## CrGa4 in Im-3m
r2SCAN results
remark: metallic, and in good metals electrons carry most of the heat
bulk over shear modulus: 1.37
longitudinal sound speed: 5.65 km/s
transverse sound speed: 3.44 km/s
mean sound speed: 3.80 km/s
Debye temperature: 435 K
minimum lattice thermal conductivity: 1.0 W/(m K)

## Co$_6$ZnP$_4$ in P-6m2
r2SCAN results
remark: metallic, and in good metals electrons carry most of the heat
bulk over shear modulus: 2.66
longitudinal sound speed: 6.66 km/s
transverse sound speed: 3.33 km/s
mean sound speed: 3.74 km/s
Debye temperature: 500 K
minimum lattice thermal conductivity: 1.5 W/(m K)

## Co4SnS8 in F-43m
r2SCAN results
bulk over shear modulus: 2.03
longitudinal sound speed: 5.55 km/s
transverse sound speed: 3.03 km/s
mean sound speed: 3.38 km/s
Debye temperature: 385 K
minimum lattice thermal conductivity: 0.95 W/(m K)

## GaAlP$_2$ in I-42d
r2SCAN results
bulk over shear modulus: 1.64
longitudinal sound speed: 7.08 km/s
transverse sound speed: 4.11 km/s
mean sound speed: 4.56 km/s
Debye temperature: 496 K
minimum lattice thermal conductivity: 1.1 W/(m K)

## RbAuO in I4/mmm
r2SCAN results
bulk over shear modulus: 2.37
longitudinal sound speed: 2.65 km/s
transverse sound speed: 1.37 km/s
mean sound speed: 1.54 km/s
Debye temperature: 159 K
minimum lattice thermal conductivity: 0.36 W/(m K)

## LuCuO$_3$ in Pnma
r2SCAN results
bulk over shear modulus: 2.17
longitudinal sound speed: 5.27 km/s
transverse sound speed: 2.82 km/s
mean sound speed: 3.15 km/s
Debye temperature: 423 K
minimum lattice thermal conductivity: 1.2 W/(m K)

## Mg5Ir6Sn in Cmmm
r2SCAN results
remark: metallic, and in good metals electrons carry most of the heat
bulk over shear modulus: 1.83
longitudinal sound speed: 4.79 km/s
transverse sound speed: 2.70 km/s
mean sound speed: 3.00 km/s
Debye temperature: 362 K
minimum lattice thermal conductivity: 0.93 W/(m K)

## Y$_2$MgIn in Fm-3m
r2SCAN results
remark: metallic, and in good metals electrons carry most of the heat
bulk over shear modulus: 1.73
longitudinal sound speed: 4.45 km/s
transverse sound speed: 2.54 km/s
mean sound speed: 2.83 km/s
Debye temperature: 282 K
minimum lattice thermal conductivity: 0.60 W/(m K)

## Ca$_4$Te$_3$Se in Cmmm
r²SCAN+rVV10 results
bulk over shear modulus: 1.50
longitudinal sound speed: 4.43 km/s
transverse sound speed: 2.63 km/s
mean sound speed: 2.91 km/s
Debye temperature: 278 K
minimum lattice thermal conductivity: 0.55 W/(m K)

## MoMnSi in P-62m
r2SCAN results
remark: metallic, and in good metals electrons carry most of the heat
bulk over shear modulus: 1.65
longitudinal sound speed: 6.75 km/s
transverse sound speed: 3.91 km/s
mean sound speed: 4.34 km/s
Debye temperature: 542 K
minimum lattice thermal conductivity: 1.4 W/(m K)

## CaBiRh$_2$O$_6$ in R3
r2SCAN results
bulk over shear modulus: 2.43
longitudinal sound speed: 5.57 km/s
transverse sound speed: 2.87 km/s
mean sound speed: 3.21 km/s
Debye temperature: 419 K
minimum lattice thermal conductivity: 1.2 W/(m K)

## SrRhIr in Imma
r2SCAN results
remark: metallic, and in good metals electrons carry most of the heat
bulk over shear modulus: 2.69
longitudinal sound speed: 4.33 km/s
transverse sound speed: 2.16 km/s
mean sound speed: 2.42 km/s
Debye temperature: 270 K
minimum lattice thermal conductivity: 0.68 W/(m K)